Calculated properties

## triclinic AgF8Hg2Mg [No. 2]
r2SCAN shifted to the HSE06 gap results
principal refractive index at 589 nm (48° from b): 1.64
n (λ = 589 nm, E at 38° to c): 1.77
principal refractive index at 589 nm (44° from b): 1.84

## trigonal CsNpO8P2 [No. 147]
r2SCAN shifted to the HSE06 gap results
RI at 589 nm (polarization ⊥ c): 1.78
refractive index nc at 589 nm: 1.80

## Ba2TiTaS6 [R-3m]
r2SCAN shifted to the HSE06 gap results
RI at 589 nm (polarization ⊥ c): 3.23
refractive index nc at 589 nm: 2.00

## monoclinic Cl2Cs6F3H [No. 12]
r2SCAN+rVV10 shifted to the HSE06 gap results
refractive index at 589 nm for light polarized at 49° to a: 1.61
refractive index for 589 nm light polarised parallel to the b-axis: 1.61
n (λ = 589 nm, E at 34° to c): 1.62

## rhombohedral CoGaO3 [No. 148]
r2SCAN+U shifted to the HSE06 gap results
RI at 589 nm (polarization ⊥ c): 2.33
refractive index nc at 589 nm: 2.32

## tetragonal Bi2ZnTiO6 (bismuth zinc titanate) [No. 99]
r2SCAN shifted to the HSE06 gap results
RI at 589 nm (polarization ⊥ c): 2.52
refractive index nc at 589 nm: 2.36

## monoclinic Br6Ca2Hg [No. 12]
r2SCAN+rVV10 shifted to the HSE06 gap results
refractive index at 589 nm for light polarized at 29° to a: 1.97
n (λ = 589 nm, E at 41° to c): 2.00
refractive index for 589 nm light polarised parallel to the b-axis: 2.01

## monoclinic BiLi3O6Zn2 [No. 12]
r2SCAN shifted to the HSE06 gap results
589 nm index of refraction with vibration direction nearly normal to (001): 1.99
refractive index for 589 nm light polarised parallel to the b-axis: 2.05
refractive index at 589 nm for light polarized at 6° to a: 2.06

## orthorhombic F5FeGa [No. 71]
r2SCAN+U shifted to the HSE06 gap results
n (E ∥ a, λ = 589 nm): 1.48
refractive index for 589 nm light polarised parallel to the b-axis: 1.49
refractive index nc at 589 nm: 1.49

## monoclinic MnSe5Th2 [No. 15]
r2SCAN+rVV10 shifted to the HSE06 gap results
refractive index for 589 nm light polarised parallel to the b-axis: 3.18
refractive index nearly perpendicular to (100) at a wavelength of 589 nm: 3.25
n (λ = 589 nm, E at 9° to c): 3.30

## triclinic BaN3W [No. 1]
r2SCAN shifted to the HSE06 gap results
n (λ = 589 nm, E at 22° to c): 2.70
principal refractive index at 589 nm (20° from b): 2.85
refractive index at 589 nm for light polarized at 13° to a: 3.27

## monoclinic Cd4KO12V3 [No. 9]
r2SCAN shifted to the HSE06 gap results
refractive index nearly perpendicular to (100) at a wavelength of 589 nm: 2.03
n (λ = 589 nm, E at 9° to c): 2.09
refractive index for 589 nm light polarised parallel to the b-axis: 2.11

## rhombohedral AlGeSe [No. 166]
r2SCAN+rVV10 shifted to the HSE06 gap results
RI at 589 nm (polarization ⊥ c): 3.19
refractive index nc at 589 nm: 3.10

## Na4CuTeO6 [C2/c]
r2SCAN shifted to the HSE06 gap results
refractive index at 589 nm for light polarized at 14° to a: 1.75
refractive index for 589 nm light polarised parallel to the b-axis: 1.79
n (λ = 589 nm, E at 29° to c): 1.88

## Ra2B2O5 [P-1]
r2SCAN shifted to the HSE06 gap results
refractive index at 589 nm for light polarized at 32° to a: 1.68
n (λ = 589 nm, E at 20° to c): 1.73
principal refractive index at 589 nm (24° from b): 1.74

## trigonal Be2MgP2 [No. 164]
r2SCAN shifted to the HSE06 gap results
RI at 589 nm (polarization ⊥ c): 3.10
refractive index nc at 589 nm: 3.20

## hexagonal Ca3CoN3 [No. 176]
r2SCAN shifted to the HSE06 gap results
RI at 589 nm (polarization ⊥ c): 3.52
refractive index nc at 589 nm: 2.52

## Na2BiSbO4 [C2]
r2SCAN shifted to the HSE06 gap results
refractive index for 589 nm light polarised parallel to the b-axis: 2.13
n (λ = 589 nm, E at 20° to c): 2.29
refractive index at 589 nm for light polarized at 59° to a: 2.40

## triclinic AsCu2MnO6 [No. 1]
r2SCAN+U shifted to the HSE06 gap results
refractive index at 589 nm for light polarized at 17° to a: 2.32
n (λ = 589 nm, E at 46° to c): 2.49
n (λ = 589 nm, E along another direction 46° from c): 3.13

## monoclinic NpRb2S6Sc2 [No. 12]
r2SCAN+rVV10 shifted to the HSE06 gap results
refractive index n for 589 nm light polarised normal to (001): 2.10
refractive index at 589 nm for light polarized at 4° to a: 2.33
index of refraction at 589 nm for light polarized almost perpendicular to the ac-plane: 2.33

## Ca4BiAsI2 [P2/m]
r2SCAN shifted to the HSE06 gap with spin–orbit coupling results
refractive index n for 589 nm light polarised normal to (001): 2.82
refractive index for 589 nm light polarised parallel to the b-axis: 2.92
n (E ∥ a, λ = 589 nm): 3.09

## trigonal Br6CeKMg [No. 163]
r2SCAN+U shifted to the HSE06 gap results
RI at 589 nm (polarization ⊥ c): 1.67
refractive index nc at 589 nm: 1.64

## monoclinic C12H24AgI3S6 [No. 12]
r2SCAN+rVV10 shifted to the HSE06 gap results
n (λ = 589 nm, E at 3° to c): 1.84
refractive index for 589 nm light polarised parallel to the b-axis: 1.89
refractive index nearly perpendicular to (100) at a wavelength of 589 nm: 2.47

## monoclinic EuH2O7P2 [No. 15]
r2SCAN shifted to the HSE06 gap results
refractive index at 589 nm for light polarized at 34° to a: 1.54
n (λ = 589 nm, E at 23° to c): 1.55
refractive index for 589 nm light polarised parallel to the b-axis: 1.60

## tetragonal Ba4BiBrTe2 [No. 139]
r2SCAN+rVV10 shifted to the HSE06 gap results
RI at 589 nm (polarization ⊥ c): 2.78
refractive index nc at 589 nm: 2.65

## trigonal AlBiO6Te [No. 163]
r2SCAN shifted to the HSE06 gap results
RI at 589 nm (polarization ⊥ c): 2.10
refractive index nc at 589 nm: 2.12

## triclinic AuO8RbSe2 [No. 2]
r2SCAN shifted to the HSE06 gap results
principal refractive index at 589 nm (55° from b): 1.71
refractive index at 589 nm for light polarized at 47° to a: 1.99
n (λ = 589 nm, E at 41° to c): 2.02

## tetragonal BaKNpO4 [No. 107]
r2SCAN shifted to the HSE06 gap results
RI at 589 nm (polarization ⊥ c): 1.90
refractive index nc at 589 nm: 1.97

## orthorhombic Br5CsRb2Sr [No. 71]
r2SCAN+rVV10 shifted to the HSE06 gap results
n (E ∥ a, λ = 589 nm): 1.65
refractive index for 589 nm light polarised parallel to the b-axis: 1.64
refractive index nc at 589 nm: 1.65

## monoclinic AsBi3Ca6 [No. 14]
r2SCAN+rVV10 shifted to the HSE06 gap results
refractive index at 589 nm for light polarized at 9° to a: 3.80
refractive index for 589 nm light polarised parallel to the b-axis: 4.05
589 nm index of refraction with vibration direction nearly normal to (001): 4.09

## triclinic CrLa2MgO6 [No. 2]
r2SCAN+U shifted to the HSE06 gap results
n (λ = 589 nm, E at 38° to c): 2.13
refractive index at 589 nm for light polarized at 25° to a: 2.29
principal refractive index at 589 nm (27° from b): 2.31

## KTlCaCl6 [P-31c]
r2SCAN+rVV10 shifted to the HSE06 gap results
RI at 589 nm (polarization ⊥ c): 1.79
refractive index nc at 589 nm: 1.77